DFT results

- Cu2ZnSiSe2S2 (C2, no. 5): r²SCAN largest shear thickness coupling k2 0.1 %, largest clamped film e31f 0.08 C/m², largest harvesting figure 0.08 GPa
- La3MnO6 (Cmc2_1, no. 36): r²SCAN+U and HSE06 largest shear thickness coupling k2 0.1 %, largest clamped film e31f 0.32 C/m², largest harvesting figure 0.57 GPa
- sodalite-type Cd4Al6O12S: r²SCAN largest shear thickness coupling k2 1.4 %, largest clamped film e31f 0.21 C/m², largest harvesting figure 0.77 GPa
- Be2Si2AsP3 (C2): r²SCAN largest shear thickness coupling k2 0.4 %, largest clamped film e31f 0.20 C/m², largest harvesting figure 0.5 GPa
- LT-TiPtGe: r²SCAN largest shear thickness coupling k2 0.0 %, largest clamped film e31f 0.00 C/m², largest harvesting figure 0 GPa
- RbGa3 (I-4m2, no. 119): r²SCAN largest shear thickness coupling k2 0.2 %, largest clamped film e31f 0.15 C/m², largest harvesting figure 0.08 GPa
- ZnAs2 (I4122): r²SCAN largest shear thickness coupling k2 0.6 %, largest clamped film e31f 0.35 C/m², largest harvesting figure 0.68 GPa
- Ga5O7(OH) (P6_3mc, no. 186): r²SCAN largest shear thickness coupling k2 2.9 %, largest clamped film e31f 0.50 C/m², largest harvesting figure 2.5 GPa
- Cu2ZnSiSe3S (Cm, no. 8): r²SCAN largest shear thickness coupling k2 0.1 %, largest clamped film e31f 0.06 C/m², largest harvesting figure 0 GPa
- GaAlO3 (R32, no. 155): r²SCAN largest shear thickness coupling k2 0.5 %, largest clamped film e31f 0.37 C/m², largest harvesting figure 1.4 GPa
- Se2S (C2, no. 5): r²SCAN+rVV10 and r²SCAN largest shear thickness coupling k2 45.2 %, largest clamped film e31f 0.64 C/m², largest harvesting figure 5.0 GPa
- Fe2ScSnO6 (P1, no. 1): r²SCAN+U and HSE06 largest shear thickness coupling k2 1.9 %, largest clamped film e31f 0.79 C/m², largest harvesting figure 4.5 GPa
- La3ZnAlS7 (P6_3, no. 173): r²SCAN largest shear thickness coupling k2 15.6 %, largest clamped film e31f 1.16 C/m², largest harvesting figure 7.9 GPa